Computed values

We ran r²SCAN+rVV10 on yttrium borohydride monoammoniate (Y(NH3)(BH4)3) (Cmc2_1) and found that its mean Bader charge (N) is -1.22 e, its mean Bader charge (H) is -0.42 e, its mean Bader charge (Y) is 2.16 e and its mean Bader charge (B) is 1.78 e.

We ran HSEsol on the strontium zirconium titanium oxide Sr2ZrTiO6 (I4/m) and found that its theoretical widest gap near the Fermi level is 4.058 eV and its theoretical gap between filled and empty levels is 4.058 eV.